| formula | space group | method | result |
|---|---|---|---|
| HgNaCsTe2 | I-4m2 | r²SCAN+rVV10 | me* (∥ ab) 0.18 m_0; effective mass of electrons along the crystallographic c axis 0.12 m_0 |
| Co3V2MgSb3 | Cc | DFT-r2SCAN | me* (9° from [101]) 1.8 m_0; me* (9° from [10−1]) 2.4 m_0; effective electron mass in the b direction 2.7 m_0 |